First-principles data

[r²SCAN] YbZn3O4 (space group Cmmm): mean atomic volume = 11 Å^3/atom
[HSE06+D3] ReTeSeCl4 (space group No. 82): formation energy from the elements = -0.7 eV/atom
[r²SCAN] SrCu3Zn2 (space group No. 63): single-crystal elastic constant C11 = 107 GPa, single-crystal elastic constant C12 = 45.1 GPa, single-crystal elastic constant C13 = 43.3 GPa, single-crystal elastic constant C22 = 113 GPa, single-crystal elastic constant C23 = 69.2 GPa, single-crystal elastic constant C33 = 116 GPa
[HSE] LaSiNbO6 (space group No. 163): stiffness matrix element C13 = 102.0 GPa, stiffness matrix element C33 = 209.8 GPa, stiffness matrix element C44 = 60.21 GPa, Poisson's ratio from the Hill-averaged bulk and shear moduli = 0.324, speed of sound (longitudinal, polycrystalline) = 7.001 km/s, aggregate shear-wave velocity VS = 3.575 km/s
[r2SCAN+rVV10 shifted to the HSE06 gap] CaBr2·6H2O (space group No. 150): index of refraction at 589 nm for light polarized perpendicular to the c-axis = 1.65, refractive index n in the crystallographic c direction at λ = 589 nm = 1.60
[r²SCAN] SrNi4In2 (space group No. 140): shear elastic modulus = 34.2 GPa, Young's modulus = 90.7 GPa, transverse contraction ratio = 0.33, volumetric mass density = 7.47 g cm⁻³, bulk modulus (K) = 86.3 GPa, AU = 0.07
[r²SCAN] Dy2IrAg (space group No. 11), no spin: mean atomic volume = 22 Å^3/atom
[r2SCAN+rVV10] InAlS3 (space group No. 36): mean atomic volume = 21 Å^3/atom
[r²SCAN] Ti2Pd2GaSb (space group No. 122): effective mass of electrons = 1.20 m_0
[HSE] SnGe2SiSe8 (space group No. 81), -1% biaxial strain in the (100) plane: calculated direct band gap = 2.696 eV, E_strained − E_unstrained = 0.965 meV per atom, direction-averaged in-plane stress σip (positive for tension) = -0.485 GPa
[r2SCAN+rVV10] Ca5In2Bi6 (space group Pbam): plasma energy ħω_p = 1.72 eV, root-mean-square Fermi velocity = 4.51 ×10⁵ m/s, product of resistivity and mean free path = 79.1 ×10⁻¹⁶ Ω m², lowest plasma frequency ωp = 1.05 eV, maximum Drude plasma frequency = 2.08 eV, figure of merit ρλ along the optimal transport axis = 61.3 ×10⁻¹⁶ Ω m²
[r2SCAN+rVV10] CrTaSe4 (space group No. 10): single-crystal elastic constant C11 = 107 GPa, single-crystal elastic constant C12 = 19.1 GPa, single-crystal elastic constant C13 = 11.5 GPa, single-crystal elastic constant C22 = 106 GPa, single-crystal elastic constant C23 = 13.6 GPa, single-crystal elastic constant C33 = 39.1 GPa